DFT results

DFT (PBE) run on SnPN3 (Amm2) finished: cell volume V (10 atoms) = 141.1 Å³
r2SCAN+D3 run on Fe7C3 (Pnma) finished: cell volume V = 360.8 Å³, number of formula units Z = 4
DFT (PBEsol) run on Ga4LiZn5 (R-3m, no. 166) (remark: doubtful: it relaxed to a cell whose proportions differ from the given one's by over 8%) finished: cell volume V (hexagonal axes) = 467.5 Å³, number of atoms in the cell = 30
PET-OMat-S (machine-learned potential) run on BiKO3 (R-3c, no. 167) finished: cell volume V (hexagonal axes, 30 atoms) = 466.0 Å³